Simulation summary

Within r2SCAN, CaPdO3 (R-3) is found to have a Bader volume averaged over Ca sites of 11.7 Å³, a Bader volume averaged over Pd sites of 11.4 Å³ and a Bader volume averaged over O sites of 13.2 Å³.

A (110) slab of KInTe2 (I4/mcm) was studied in r2SCAN+rVV10 (remark: may be polar), where its surface formation energy equals 0.76 J/m2.

Within r2SCAN+U, NaTl2V3F12 (R-3m) is found to have an electron mass m* in the basal (ab) plane of 4.0 m0 and a conduction-band effective mass along c of 13 m0.

Within r2SCAN, TaPd5Cu2 (I4/mmm) is found to have a reflectance at 450 nm of 60 %, a reflectance at 550 nm of 61 %, a reflectance at 633 nm of 62 % and a reflectance at 650 nm of 62 %.